Simulation summary

(0 1 0) monoclinic strontium copper protactinium oxide Sr₂CuPaO₆ surface [P2₁/c] / r²SCAN / surface energy γ 1.07 J/m²
Sc3MgN [Pm-3m] / r²SCAN / Sc-projected mean phonon frequency 202 cm⁻¹ / Mg-projected mean phonon frequency 241 cm⁻¹ / N-projected mean phonon frequency 395 cm⁻¹
orthorhombic CoGaAl intermetallic [Pnma] / r²SCAN / bare conduction-electron plasma energy Ep 3.64 eV / smallest principal Drude plasma energy ħω_p 2.87 eV / ħω of the lowest plasmon 16.98 eV / solar-weighted absorptance of an optically thick sample 50 % / visible light transmittance of a 10 nm film 40 % / energy width ΔE of the hyperbolic window 0.00 eV
Ca2Pd [P-62m] / r²SCAN / imaginary part of the dielectric constant due to interband transitions at 0.5 eV 51 / imaginary part of the dielectric constant due to interband transitions at 0.75 eV 49 / imaginary part of the dielectric constant due to interband transitions at 1 eV 44 / imaginary part of the dielectric constant due to interband transitions at 1.25 eV 27 / imaginary part of the dielectric constant due to interband transitions at 1.5 eV 17 / imaginary part of the dielectric constant due to interband transitions at 2 eV 10
tetragonal ordered HfPdCuIn₀.₅Ga₀.₅ [P-4m2] / r²SCAN / absolute value of eQV_zz/h at the copper nucleus 2.86 MHz / highest Cu NQR frequency 1.56 MHz / zz component of the In electric-field-gradient tensor in its principal axis system 0.48 ×10²¹ V/m² / (Vxx − Vyy)/Vzz at the In site 0.00 / absolute value of eQV_zz/h at the indium nucleus 8.90 MHz / highest In NQR frequency 1.48 MHz
orthorhombic RbFeCl₃·2H₂O [Pcca] / HSE / electronic dielectric constant 2.66 / refractive index (RI) 1.63 / optical birefringence 0.095 / reflectivity below the band gap 0.058 / αe 14.8 Å³ per formula unit
monoclinic AgTl₂ICl₆ [C2/m] / r2SCAN+rVV10 / effective mass of holes in the b direction 0.20 m_0 / hole effective mass at 12° from the a* axis 0.62 m_0 / effective hole mass along a direction tilted 12° from the c axis 1.5 m_0
Sc2MgP2 [P4/mbm] / r²SCAN / plasma frequency 1.87 eV / Fermi velocity vF (rms) 4.64 ×10⁵ m/s / bulk resistivity × electron mean free path 67.6 ×10⁻¹⁶ Ω m² / minimum plasma frequency 1.69 eV / largest principal value of ωp 1.96 eV / ρλ product along the best axis 62.0 ×10⁻¹⁶ Ω m²
monoclinic Ra₂Ag₅CmS₆ [C2/m] / r²SCAN / energy above the convex hull 0.0 meV atom⁻¹ / cohesive energy Ec 3.95 eV/atom / calculated density 7.00 g/cm³ / net magnetic moment 0.00 μB per formula unit / formation energy with SOC -1.177 eV/atom
hexagonal yttrium tin telluride Y₁₀Sn₃Te₃ [P-62m] / r²SCAN / logarithmic volume derivative of the magnetic moment 2.59 / B 63.4 GPa
(1 0 0) tetragonal manganese platinum silicide MnPt₇Si₂ surface [I4/mmm], 5.9 Å slab / HSE (remark: not the ground state) / computed band gap 0.00 eV
orthorhombic MgCu₂SiSe₄ [Pmn2₁] / r²SCAN / average second-order on-site IFC of Cu atoms 62 N/m / average second-order on-site IFC of Mg atoms 88 N/m / average second-order on-site IFC of Si atoms 229 N/m / average second-order on-site IFC of Se atoms 144 N/m